DFT (PBEsol) predicts that Ba3SrO4 (space group Pm-3m) (+3% shear strain between [110] and [001]) has a lowest optical-branch frequency at the BZ center (negative for an imaginary mode) of -92.15 cm^-1, a relative permittivity εr (electronic contribution, averaged over directions) of 4.198 and a static refractive index n(0) averaged over directions of 2.049.
DFT (PBEsol) gives Pb3Zn2Te5 (space group C2/m) a lowest optical-branch frequency at the BZ center (negative for an imaginary mode) of -58.06 cm^-1.
DFT (PBEsol) predicts that Ta3Mo3Pt2 (space group R32) has a lowest optical-branch frequency at the BZ center (negative for an imaginary mode) of 86.84 cm^-1.
AM05 predicts that CsNO2 (space group Imm2) has a lowest optical-branch frequency at the BZ center (negative for an imaginary mode) of 64.37 cm^-1.
PET-OMat-S (machine-learned potential) gives ZrPt3Si2 (space group P6/mmm) (cell parameters taken from ZrCo3Si2) a lowest optical-branch frequency at the BZ center (negative for an imaginary mode) of -77.62 cm^-1.
PET-OMat-S (machine-learned potential) predicts that NiPt2Au9 (space group C2/m) ((001) plane strained biaxially by +1.5%) has a lowest optical-branch frequency at the BZ center (negative for an imaginary mode) of 41.77 cm^-1.
DFT (PBEsol) predicts that Mg2CdNi3Zn2 (space group Immm) (on the lattice of Mg2CdPd3Zn2) has a lowest optical-branch frequency at the BZ center (negative for an imaginary mode) of 70.64 cm^-1.
DFT (PBEsol) gives RbLaPbF6 (space group P3) (cell parameters taken from CsLaPbF6) a lowest optical-branch frequency at the BZ center (negative for an imaginary mode) of 29.07 cm^-1, a relative permittivity εr (electronic contribution, averaged over directions) of 2.875, a static refractive index n(0) averaged over directions of 1.696 and a ne − no of 0.030.
MACE-MPA-0 (machine-learned potential) predicts that HgPbTe2 (space group P-4m2) has a lowest optical-branch frequency at the BZ center (negative for an imaginary mode) of 22.78 cm^-1.
DFT (PBEsol) gives CoNi2Cu2Al5 (space group P4mm) a lowest optical-branch frequency at the BZ center (negative for an imaginary mode) of 92.92 cm^-1.
rigid-ion Morse (force field) predicts that K2NiF4-type Ca2SiO4 ([001]–[100] shear strain: +3%) has a lowest optical-branch frequency at the BZ center (negative for an imaginary mode) of 184.6 cm^-1.
DFT (PBEsol) gives ordered In0.4Ga0.2Al0.4Sb (space group I-4m2) a lowest optical-branch frequency at the BZ center (negative for an imaginary mode) of 35.78 cm^-1, a Tr(κL)/3 at 300 K of 10.49 W/mK, a phonon thermal conductivity κph in the plane normal to c at 300 K of 12.27 W/mK and an average lattice thermal conductivity of the isotopically pure crystal at 300 K of 10.56 W/mK.
r2SCAN meta-GGA gives Ca2Fe4B4ON (space group Cmmm) a lowest optical-branch frequency at the BZ center (negative for an imaginary mode) of 35.34 cm^-1.
PET-OMat-S (machine-learned potential) gives TaCu2Zn3 (space group P4/mmm) a lowest optical-branch frequency at the BZ center (negative for an imaginary mode) of 85.89 cm^-1.
DFT (PBEsol) predicts that Ta2W3N5 (space group P-6m2) has a lowest optical-branch frequency at the BZ center (negative for an imaginary mode) of 66.78 cm^-1, a basal-plane resistivity due to electron-phonon scattering at 300 K of 35.61 μΩ cm, a phonon-limited resistivity along the c axis at 300 K of 43.28 μΩ cm, an EPC constant λ of 1.139 and an electronic mean free path ℓ at 300 K of 2.735 nm.
r2SCAN meta-GGA predicts that Ta2V3 (space group Fmmm) (pressure: 4 GPa) has a lowest optical-branch frequency at the BZ center (negative for an imaginary mode) of 57.99 cm^-1.
DFT (PBEsol) gives SrSiO3 (space group Pm-3m) a lowest optical-branch frequency at the BZ center (negative for an imaginary mode) of 243.2 cm^-1, a relative permittivity εr (electronic contribution, averaged over directions) of 3.979, a static refractive index n(0) averaged over directions of 1.995 and a ne − no of 0.000. Experimentally, SrSiO3 (monoclinic) has a refractive index of 1.637 (at 589 nm, larger of two listed indices).
PET-OMat-S (machine-learned potential) predicts that Mg3Zn2Cu (space group Cmmm) has a lowest optical-branch frequency at the BZ center (negative for an imaginary mode) of 14.07 cm^-1.
GFN1-xTB (tight binding) gives Ti6C (space group P-31m) (cell parameters taken from Ti6N) a lowest optical-branch frequency at the BZ center (negative for an imaginary mode) of 168.2 cm^-1.
SevenNet-0 (machine-learned potential) predicts that Mn2TaS4 (space group C2/m) has a lowest optical-branch frequency at the BZ center (negative for an imaginary mode) of 80.82 cm^-1.
rev-vdW-DF2 predicts that 2H-TaS2 (space group P63/mmc) (+3% biaxial strain in the (0001) plane) has a lowest optical-branch frequency at the BZ center (negative for an imaginary mode) of 28.45 cm^-1.
HSE06 hybrid DFT predicts that Cd4HgZnSe6 (space group P3m1) has a lowest optical-branch frequency at the BZ center (negative for an imaginary mode) of 20.74 cm^-1.
DFT-LDA gives AuSnSb2 (space group Cmmm) a lowest optical-branch frequency at the BZ center (negative for an imaginary mode) of 64.76 cm^-1.
r2SCAN meta-GGA gives BaRh2Sn (space group R-3m) (uniaxial strain ε = -0.75% along [0001]) a lowest optical-branch frequency at the BZ center (negative for an imaginary mode) of 56.41 cm^-1.
GFN1-xTB (tight binding) gives VPd7 (space group I4/mmm) (uniaxial strain ε = +2% along [110]) a lowest optical-branch frequency at the BZ center (negative for an imaginary mode) of 85.84 cm^-1.
DFT (PBEsol) gives CsAcTeSe (space group R3m) a lowest optical-branch frequency at the BZ center (negative for an imaginary mode) of 46.80 cm^-1, a relative permittivity εr (electronic contribution, averaged over directions) of 5.542, a static refractive index n(0) averaged over directions of 2.354 and a ne − no of -0.220.
DFT (PBEsol) predicts that AlHf4N4 (space group I4/m) (at 4 GPa) has a lowest optical-branch frequency at the BZ center (negative for an imaginary mode) of 132.7 cm^-1.
SevenNet-0 (machine-learned potential) predicts that Ba2SrO3 (space group Immm) has a lowest optical-branch frequency at the BZ center (negative for an imaginary mode) of 70.28 cm^-1.
PET-OMat-S (machine-learned potential) gives H4MnBi3NS6 (space group R3) a lowest optical-branch frequency at the BZ center (negative for an imaginary mode) of 31.50 cm^-1.
PET-MAD-S 1.6 (machine-learned potential) gives YAsO3 (space group R3m) a lowest optical-branch frequency at the BZ center (negative for an imaginary mode) of 134.6 cm^-1, a Tr(κL)/3 at 300 K of 6.303 W/mK, a phonon thermal conductivity κph in the plane normal to c at 300 K of 6.644 W/mK, a c-axis lattice thermal conductivity at 300 K of 5.621 W/mK and an average lattice thermal conductivity of the isotopically pure crystal at 300 K of 6.305 W/mK.
r2SCAN meta-GGA gives ordered Rb0.5K1.5N2F (space group Cm) (pressure: 15 GPa) a lowest optical-branch frequency at the BZ center (negative for an imaginary mode) of 67.12 cm^-1.
DFT (PBEsol) predicts that gamma-ZrH (space group P42/mmc) (+0.8% biaxial strain in the (001) plane) has a lowest optical-branch frequency at the BZ center (negative for an imaginary mode) of 144.8 cm^-1.